First-principles data

monoclinic Zn3PdAg [C2/c]
functional: PET-OMat-S (machine-learned potential)
remark: without LO-TO splitting
highest-frequency Γ mode without LO–TO splitting: 197 1/cm

monoclinic Mn4Se2S3 [C2/m]
functional: r2SCAN
resistivity × MFP, worst axis: 51.6 ×10⁻¹⁶ Ω m²

orthorhombic Hf3GeC [Cmcm]
functional: r2SCAN
resistivity × MFP, worst axis: 23.5 ×10⁻¹⁶ Ω m²

orthorhombic Ba2Pt2Sn [Immm]
functional: r2SCAN
heat of formation: -0.9 eV per atom

Mg2InAl [I4/mmm]
functional: r2SCAN
EFG tensor eigenvalue Vzz for Mg: 0.02 ×10²¹ V/m²
EFG tensor eigenvalue Vzz for In: -1.66 ×10²¹ V/m²
indium electric field gradient (EFG) asymmetry parameter: 0.00
modulus of the indium nuclear quadrupole coupling e²Qq/h: 31.0 MHz
frequency of the uppermost In NQR line: 5.16 MHz
EFG tensor eigenvalue Vzz for Al: -0.96 ×10²¹ V/m²

monoclinic Al2Si8C9O [P21]
functional: r2SCAN+rVV10
shear modulus G: 169 GPa
elastic modulus (E): 400 GPa

orthorhombic K2VCl6 [Pnnm]
functional: r2SCAN+U+rVV10
heat of formation: -1.8 eV per atom

cubic Y6Mg23S [Fm-3m]
functional: r2SCAN
elastic modulus c11: 63.7 GPa
elastic modulus c12: 36.3 GPa
elastic modulus c44: 38.0 GPa

orthorhombic Ag2Au3Sn [Cmmm]
functional: r2SCAN
4d orbital population per Ag atom (occupied states): 9.9
occupied Ag 4d band center relative to the Fermi level: -4.76 eV
5d orbital population per Au atom (occupied states): 9.7
occupied Au 5d band center relative to the Fermi level: -4.58 eV
5s orbital population per Sn atom (occupied states): 1.7
occupied Sn 5s band center relative to the Fermi level: -7.40 eV

Fr2KCrH6 [Fm-3m]
functional: r2SCAN
net magnetization: 0.0 μB/atom

orthorhombic BaCaZr2O6 [Cmmm]
functional: r2SCAN
nearest-neighbour Zr–O distance: 2.07 Å
nearest-neighbour Ca–O distance: 2.62 Å
nearest-neighbour Ba–O distance: 2.69 Å

orthorhombic K2P3 [Fmmm]
functional: r2SCAN + spin-orbit coupling
remark: The undoped crystal's own electrons and holes change the coefficient by 10 μV/K or more up to 10¹⁸ per cm³ at 900 K, and the second set's often at heavier doping and lower temperature too. Those values hang on the gap, and on giving electrons and holes the same relaxation time. r2SCAN usually makes a gap too narrow. HSE06 gives these bands a gap of 1.28 eV
ni(600 K): 1e+16 per cm³
ni(900 K): 4.4e+17 per cm³

rhombohedral CaHfAs2 [R-3m]
functional: r2SCAN
bare Drude plasma energy: 2.04 eV
minimum unscreened ħω_p over polarizations: 1.73 eV
position of the lowest plasmon resonance: 17.21 eV
absorptance averaged over the solar spectrum in the opaque limit: 58 %
daylight transmission at 10 nm thickness: 35 %
bandwidth of hyperbolic dispersion: 0.00 eV

pyrochlore-type scandium pyrosilicate, aluminum dopant on a silicon site, defect formation energy minimized over growth conditions
functional: r2SCAN with HSE06 band edges
remark: further charges may be stable
defect formation energy with EF halfway between the VBM and CBM: -0.41 eV

bixbyite In2O3 [Ia-3], La on In's site, site 24d at 0.28 0 0.25
functional: DD-RSH-CAM
zero-phonon line energy E_ZPL for capture of an electron by the defect with charge +1: 2.46 eV
structural relaxation energy after a defect of charge +1 captures an electron: 1.23 eV
mean phonon energy ħω for electron capture at q = +1: 47 meV
lower bound to the Huang-Rhys S factor for electron capture at a centre in charge state +1: 26.2
classical barrier for nonradiative electron capture in the +1 charge state: 0.30 eV
photoluminescence peak energy for radiative recombination of a conduction-band electron with the defect in charge state +1: 1.22 eV

orthorhombic Ti2TaIr [Ama2]
functional: LAK
DOS near EF (about ±0.2 eV): 0.860 states/eV per atom